With r2SCAN, we obtain for SrPdIn3 in Pnma, #62 an absolute value of the nuclear quadrupole coupling constant of palladium of 12.9 MHz and a highest Pd NQR frequency of 3.74 MHz. Calculations on Ta2GeC in P63/mmc, #194 with r2SCAN yield an absolute value of the nuclear quadrupole coupling constant of germanium of 51.8 MHz, a highest Ge NQR frequency of 8.63 MHz, a carbon electric field gradient (Vzz) of -0.06 ×10²¹ V/m² and an EFG asymmetry (C) of 0.00. Calculations on Rb3NaCe3Se8 in R-3m, #166 with r2SCAN+rVV10 yield an absolute value of the nuclear quadrupole coupling constant of sodium of 0.822 MHz, a highest Na NQR frequency of 0.411 MHz, a cerium electric field gradient (Vzz) of 10.3 ×10²¹ V/m² and an EFG asymmetry (Ce) of 0.23. Calculations on LaPt2As2 in I4/mmm, #139 with r2SCAN yield an absolute value of the nuclear quadrupole coupling constant of arsenic of 56.6 MHz and a highest As NQR frequency of 28.3 MHz. With r2SCAN+U, we obtain for BiCu2O2(AsO4) in Pnma, #62 an absolute value of the nuclear quadrupole coupling constant of arsenic of 53.4 MHz and a highest As NQR frequency of 29.3 MHz. Calculations on CaMgPtGa in C2/m, #12 with r2SCAN yield an absolute value of the nuclear quadrupole coupling constant of magnesium of 8.90 MHz, a highest Mg NQR frequency of 2.47 MHz, a gallium electric field gradient (Vzz) of 5.95 ×10²¹ V/m², an EFG asymmetry (Ga) of 0.11, an absolute value of the nuclear quadrupole coupling constant of gallium of 24.6 MHz and a highest Ga NQR frequency of 12.3 MHz. With r2SCAN, we obtain for Rb2BaPt2(CN)8 in P4/mmm, #123 an absolute value of the nuclear quadrupole coupling constant of nitrogen of 3.73 MHz and a highest N NQR frequency of 2.81 MHz. With r2SCAN, we obtain for PbBiSbO6 in P-31c, #163 an absolute value of the nuclear quadrupole coupling constant of oxygen of 6.47 MHz and a highest O NQR frequency of 1.91 MHz.